DFT results

HSE06 gives HfTa5C6 (space group P4/mmm) a density of states within about 0.4 eV of the Fermi level of 0.242 states/eV per atom.
r2SCAN gives GdP5 (space group P21/m) a mean Bader basin volume (Gd) of 17.9 Å³ and a mean Bader basin volume (P) of 21.3 Å³.
r2SCAN gives a (101)-oriented surface of CuMg2V2O8 (space group P21/c) (top layer O (out of CuO2), then MgO, a half-occupied layer of O, V, O, CuO (out of CuO2), O, V, MgO and 2 O) a surface energy of 0.82 J/m2.
r2SCAN predicts that MgZrNi4 (space group F-43m) has a unscreened plasma energy of free electrons of 2.81 eV, a lowest plasmon of 8.56 eV, a plasmonic quality −ε1/ε2 at 633 nm of 0.43, a sunlight absorbed by an opaque piece of 37 %, a daylight through a 10 nm film of 28 % and a mean interband ε2 from 800 to 2500 nm of 61.
r2SCAN shifted to the HSE06 gap gives CeGe2O6 (space group C2/c) a refractive index at 589 nm (nearly perpendicular to the ab plane) of 1.79, a refractive index at 589 nm (along b) of 1.88 and a refractive index at 589 nm (at 3° from a) of 1.89.
PBEsol predicts that ordered Al0.75Ga0.25P0.25As0.5Sb0.25 (space group P1) has an energy of formation of -0.33 eV/atom.
r2SCAN predicts that CdAl4As4Se (space group R3m) has a theoretical least direct gap slope with log volume of -6.40 eV and a hydrostatic bulk modulus of 70.5 GPa.
r2SCAN gives Au2RhIn (space group P4/mmm) a volume of 17.0 Å³/atom.
r2SCAN gives LaRhAl3 (space group I4mm) a permittivity at 633 nm (ε1) of -5.8 and a permittivity at 633 nm (ε2) of 15.
r2SCAN gives HfTi4S8 (space group R-3m) an energy of formation of -1.64 eV/atom.
HSE06 predicts that ZrAu4Ag (space group C2/m) (remark: doubtful: it includes the strain energy of another functional's geometry) has an energy of formation of -0.31 eV/atom.
r2SCAN predicts that a (-221)-oriented surface of Ni6IrZn3Ga2 (space group P1) (no spin) has a surface energy of 1.70 J/m2.